Calculated properties

rhombohedral RbYBiH [No. 160] | HSE | calculated direct band gap 2.333 eV
orthorhombic InGa2AlAs4 [No. 25], +0.8% (001) biaxial strain | r²SCAN+D3(BJ) | calculated direct band gap 1.011 eV
rhombohedral CaCdAsCl [No. 166] | HSE06+D3(BJ) | calculated direct band gap 1.954 eV | hole effective mass (harmonic mean over directions) 0.338 mₑ
tetragonal MgPb4Se4Te [No. 107] | SCAN | calculated direct band gap 0.624 eV
monoclinic ordered Mg0.75Cd0.25O [No. 12], lattice parameters set to Mg3ZnO4 values | mBJ | calculated direct band gap 5.130 eV
InAlN2 [R3m], +3% biaxial strain in the (10-10) plane, other dimensions held | HSE | calculated direct band gap 1.560 eV [experimental value: Al0.5In0.5N (alloy, wurtzite, P63mc): optical gap = 2.56 eV (film, sputtered on sapphire, degenerate n-type 10^20-10^21 cm-3, Burstein-Moss shifted)]
NaCl-type zinc sulfide, -0.8% (001) biaxial strain | r²SCAN+D3(BJ) (remark: doubtful: the gap is so narrow that the bands may be crossed or inverted) | calculated direct band gap 2.790 eV [experimental value: unstrained ZnS (β, F-43m): band gap = 3.6 eV (0 K)]
triclinic C5H16N2O10P2 [No. 2], 0.5 GPa | DD-PBE0 | calculated direct band gap 7.591 eV